DFT results

We ran PBEsol+DMFT on Zr2CoSi2 in Immm and found that its electronic heat capacity coefficient γ is 8.050 mJ/(mol K²).
We ran r2SCAN on orthorhombic InY$_{7}$S$_{5}$ in Cmcm, No. 63 and found that its energy above hull is 3 meV/atom, its cohesive energy is 5.42 eV/atom, its states at Fermi level is 0.51 per eV per atom, its unenhanced Sommerfeld coefficient is 15.6 mJ/(mol K²) and its density is 4.94 g/cm³.
We ran r2SCAN+rVV10 on monoclinic Ti$_{4}$CoTe$_{8}$ in C2/m, No. 12 and found that its energy above hull is 28 meV/atom, its cohesive energy is 4.18 eV/atom, its states at Fermi level is 0.47 per eV per atom, its unenhanced Sommerfeld coefficient is 14.3 mJ/(mol K²), its density is 6.55 g/cm³ and its formation energy with spin-orbit coupling is -0.734 eV/atom.
When monoclinic WO3 in P21/c is calculated with r2SCAN, the isochoric heat capacity (50 K) is 11.2 J/(mol K), the isochoric heat capacity (100 K) is 30.8 J/(mol K), the isochoric heat capacity (200 K) is 58.0 J/(mol K), the isochoric heat capacity (298 K) is 72.4 J/(mol K), the isochoric heat capacity (600 K) is 90.0 J/(mol K) and the isochoric heat capacity (1000 K) is 96.0 J/(mol K). In the lab, WO3 (P21/c) shows a heat capacity of 73.76 J/(mol K) (298 K).
When monoclinic TaZrYN$_{3}$ in P2$_{1}$/m, No. 11 is calculated with r2SCAN, the energy above hull is 49 meV/atom, the cohesive energy is 7.08 eV/atom, the states at Fermi level is 0.26 per eV per atom, the unenhanced Sommerfeld coefficient is 3.60 mJ/(mol K²), the density is 9.02 g/cm³ and the formation energy with spin-orbit coupling is -1.718 eV/atom.
When monoclinic Au$_{4}$PdTi in P2$_{1}$/m, No. 11 is calculated with r2SCAN, the energy above hull is 73 meV/atom, the cohesive energy is 4.00 eV/atom, the states at Fermi level is 0.51 per eV per atom, the unenhanced Sommerfeld coefficient is 7.26 mJ/(mol K²), the density is 15.59 g/cm³ and the formation energy with spin-orbit coupling is -0.273 eV/atom.
We ran r2SCAN on Sc4MnAl3 in Pmmm and found that its energy above hull is 33 meV/atom, its cohesive energy is 4.15 eV/atom, its states at Fermi level is 0.58 per eV per atom, its unenhanced Sommerfeld coefficient is 11.04 mJ/(mol K²) and its density is 3.39 g/cm³.
We ran r2SCAN on rhombohedral TmNaS$_{2}$ in R-3m, No. 166 and found that its isochoric heat capacity (50 K) is 24.0 J/(mol K), its isochoric heat capacity (100 K) is 58.4 J/(mol K), its isochoric heat capacity (200 K) is 85.2 J/(mol K), its isochoric heat capacity (298 K) is 92.8 J/(mol K), its isochoric heat capacity (600 K) is 98.0 J/(mol K) and its isochoric heat capacity (1000 K) is 99.2 J/(mol K).